Simulation summary

CaLaPtCu (F-43m) by r2SCAN -> reflectance (450 nm) 40 %, reflectance (550 nm) 53 %, reflectance (633 nm) 43 %, reflectance (650 nm) 42 %
Ag4O3 (C2/c) by r2SCAN -> mean Bader charge (Ag) 0.71 e, mean Bader charge (O) -0.95 e
TiSbSe4 (C2/m), nanosheet, thickness 1 layer by r2SCAN+D3(BJ) -> cleavage energy 0.34 J/m²
Ba6BiSb2P (P21/c) by r2SCAN+rVV10 -> field gradient Vzz (Bi) 22.9 ×10²¹ V/m², field gradient's asymmetry (Bi) 0.30, quadrupole coupling size (Bi) 234 MHz, highest NQR line (Bi) 38.7 MHz, field gradient Vzz (Sb) -6.98 ×10²¹ V/m², field gradient's asymmetry (Sb) 0.62
Al5NAs4 (R3m) by r2SCAN (remark: doubtful: the gap is so narrow that the bands may be inverted) -> hole mass (harmonic mean over directions) 0.259 m_e
oP10-iron tetraboride by PBEsol -> density of states within about 0.4 eV of the Fermi level 0.356 states/eV per atom, shear modulus (Hill average) 196.7 GPa, Young's modulus (Hill average) 481.8 GPa, Poisson's ratio (Hill average) 0.225, longitudinal speed of sound in a polycrystal 10.89 km/s, transverse speed of sound in a polycrystal 6.485 km/s
NiCuAu (C2/m) by r2SCAN -> mean Bader charge (Ni) 0.19 e, mean Bader charge (Cu) 0.24 e, mean Bader charge (Au) -0.43 e
SrOs2F11 (I4/mcm) by r2SCAN -> mean spins with what they induce (Os) 2.5 μB